Computed values

Formula  Space group  Theory  Result
NiCu  Pm-3m  MEAM (force field)  cell volume V (Z = 1) 22.67 Å³
Zn2HfSnO6  R3  MACE-MPA-0 (machine-learned potential)  volume of the unit cell (hexagonal axes) 357.4 Å³; number of atoms in the cell 30
Zr5TiTa2N2  I4/mmm  DFT-PBEsol  unit-cell volume 340.3 Å³; number of formula units Z 2
ordered InP0.5As0.5  P3m1  PET-OMAD-S (machine-learned potential)  unit cell volume 107.2 Å³; number of atoms in the cell 4; volume per atom 26.79 Å³
KTaSe3  P63mc  r2SCAN+rVV10  volume of the conventional unit cell (Z = 2) 276.1 Å³
MoTcN10Cl4  Cm  r2SCAN+rVV10  volume of the conventional unit cell (32 atoms) 569.0 Å³; volume per atom 17.78 Å³
HfCoNiSi2  C2/m  DFT (r2SCAN)  volume of the conventional unit cell 264.0 Å³; number of atoms in the cell 20
ThCr2Si2  I4/mmm  DFT-PBE  unit-cell volume (10 atoms) 174.5 Å³